Simulation summary

Calculations on ScRhGaAl4 in P4/mmm, tetragonal with hybrid DFT (HSE06) yield a conventional cell volume of 117.3 Å³, a number of formula units Z of 1 and a volume per atom of 16.75 Å³.

Calculations on CdZn4O5 in R3m, rhombohedral with PBEsol+D3(BJ) yield a cell volume V (hexagonal axes) of 371.7 Å³, a number of formula units Z of 3 and a volume per atom of 12.39 Å³.

Calculations on Ti3Fe4Ga in P4/mmm with SevenNet-l3i5 (machine-learned potential) yield a cell volume V of 101.4 Å³, a number of atoms in the cell of 8 and a volume per atom of 12.68 Å³.

With DFT (r2SCAN), we obtain for Ca6N3IBr2 in P-3m1 a volume of the unit cell of 253.8 Å³, a number of formula units Z of 1 and a volume per atom of 21.15 Å³.

Calculations on CuAlTe2 in R-3m with DFT (r2SCAN) yield a volume of the unit cell (hexagonal axes) of 343.2 Å³ and a number of formula units Z of 3.

With DFT (r2SCAN), we obtain for Ta9Nb4O10 in P4/mmm, tetragonal a unit-cell volume of 300.8 Å³ and a number of atoms in the cell of 23.

With HISS+SOC, we obtain for Hf2ZnGa5 in Cmmm, orthorhombic a volume of the unit cell of 268.6 Å³, a number of formula units Z of 2 and a volume per atom of 16.79 Å³.

With DFT (PBEsol), we obtain for Si2GeP4 in Imma a volume of the conventional unit cell of 491.0 Å³, a number of formula units Z of 4 and a volume per atom of 17.54 Å³.

Calculations on NiSn in P6_3/mmc, hexagonal with PET-OMat-S (machine-learned potential) yield a volume of the unit cell of 69.78 Å³, a number of formula units Z of 2 and a volume per atom of 17.44 Å³.

Calculations on CsBiF6 in R-3, rhombohedral with PBE0 yield a unit cell volume (hexagonal axes, Z = 3) of 742.6 Å³.

With SG4, we obtain for LaCuAl6 in P4/mmm, tetragonal a cell volume V (Z = 1) of 151.1 Å³ and a volume per atom of 18.89 Å³.

Calculations on BaIrGe in P2_13, cubic with PET-MAD-S 1.6 (machine-learned potential) yield a conventional cell volume of 307.7 Å³, a number of formula units Z of 4 and a volume per atom of 25.64 Å³.

With r²SCAN+U, we obtain for Ni3Fe2TeO9 in P3c1, trigonal a unit cell volume of 311.7 Å³, a number of formula units Z of 2 and a volume per atom of 10.39 Å³.

Calculations on Ti3Fe6In2Ga in Immm, orthorhombic with DFT (PBEsol) yield a volume of the conventional unit cell of 310.3 Å³, a number of atoms in the cell of 24 and a volume per atom of 12.93 Å³.

With r²SCAN+rVV10, we obtain for Zn3In8Sn3N14 in P2_1, monoclinic a unit-cell volume of 814.2 Å³ and a number of atoms in the cell of 56.

Calculations on CoNiGe2 in P2_1/m, monoclinic with DFT (r2SCAN) yield a volume of the unit cell (Z = 2) of 101.6 Å³.

With r²SCAN+rVV10, we obtain for Zn2AuSbO6 in C2/m, monoclinic a unit cell volume (Z = 2) of 265.6 Å³.

Calculations on Be3CdSe4 in P-43m, cubic with PET-OMat-S+D3(BJ) (machine-learned potential) yield a volume of the conventional unit cell of 155.6 Å³, a number of atoms in the cell of 8 and a volume per atom of 19.45 Å³.

Calculations on inverse Heusler Fe2NiAl with PET-OMat-S (machine-learned potential) yield a unit-cell volume (Z = 4) of 187.0 Å³.

With SCAN+rVV10, we obtain for rhombohedral KNbO3 a conventional cell volume (hexagonal axes, Z = 3) of 192.9 Å³.

With rVV10, we obtain for NaB15 in Imma, orthorhombic a cell volume of 508.2 Å³ and a number of formula units Z of 4.

With DFT (r2SCAN), we obtain for Ge3C in P-6m2, hexagonal a conventional cell volume of 139.1 Å³ and a number of atoms in the cell of 8.

With DFT (r2SCAN), we obtain for HfTaGe in P4/nmm a unit cell volume (6 atoms) of 109.4 Å³.

Calculations on Cr4As3P in Pmm2 with DFT (r2SCAN) yield a volume of the conventional unit cell (8 atoms) of 129.6 Å³.

With r²SCAN+D3(BJ)-ATM, we obtain for Ag5Cu3 in I4mm, tetragonal a cell volume (Z = 2) of 239.8 Å³.

With DFT (PBEsol), we obtain for ZnTe in P4_2/mnm, tetragonal a unit-cell volume of 234.0 Å³ and a number of atoms in the cell of 8.

Calculations on SnSi7 in P3m1, trigonal with DFT (r2SCAN) yield a volume of the unit cell (8 atoms) of 173.7 Å³.

With HISS, we obtain for NiTa3Nb2Ru6 in P4mm, tetragonal a conventional cell volume (12 atoms) of 180.5 Å³.

With DFT (PBEsol), we obtain for La4TiAsTe2 in P2/m, monoclinic a unit cell volume (Z = 1) of 248.6 Å³ and a volume per atom of 31.08 Å³.

Calculations on LaY3O in P4/mmm with BEEF-vdW yield a cell volume V (Z = 1) of 128.7 Å³.

Calculations on NbAu6Ag in C2/m, monoclinic with optPBE-vdW yield a unit cell volume (Z = 2) of 289.3 Å³ and a volume per atom of 18.08 Å³.

With r²SCAN+U, we obtain for CaMgFe2O5 in Cmcm, orthorhombic a unit cell volume (36 atoms) of 378.0 Å³ and a volume per atom of 10.50 Å³.